Simulation summary

compound  symmetry  theory  result
TiMoGe  Pmm2, orthorhombic  DFT (r2SCAN)  electronic DOS in a window of about ±0.2 eV centered on the Fermi energy 0.474 states/eV per atom; directionally averaged resistivity–mean free path product 38.97 10⁻¹⁶ Ω m²
C10H7Br2NO3S  P-1  r²SCAN+rVV10  carbon 2p occupation number per atom 2.5; occupied C 2p band centre relative to the VBM -4.93 eV; hydrogen 1s occupation number per atom 0.7; occupied H 1s band centre relative to the VBM -4.34 eV; oxygen 2p occupation number per atom 4.6; occupied O 2p band centre relative to the VBM -3.52 eV
HfNi4Au  F-43m, cubic  DFT (r2SCAN)  bare Drude plasma energy 3.64 eV; energy of the lowest-lying plasmon 10.52 eV; −Re(ε)/Im(ε) at a wavelength of 633 nm 0.45; solar energy absorption of an opaque layer 37 %; visible transmittance T_vis at a film thickness of 10 nm 26 %; average interband ε₂ between 800 and 2500 nm 60
Ca2ScSbN4  P2/c  r²SCAN+rVV10  G-modulus 115 GPa; modulus of elasticity in tension 279 GPa